Computed values

Task: estimate the HSE06 hybrid DFT result for HfB$_{2}$O$_{5}$ (P2$_{1}$/c).
Answer: theoretical smallest direct band-gap energy E$_{g}$,dir 6.41 eV and theoretical E$_{g}$^SOC 6.27 eV

Q: What does r2SCAN meta-GGA give for Ni$_{2}$ZrSn(100) (Fm$\bar{3}$m) (terminated by half a plane of Ni, with ZrSn beneath)?
A: The displacement of surface nickel atoms away from the middle of the slab is -0.36 Å.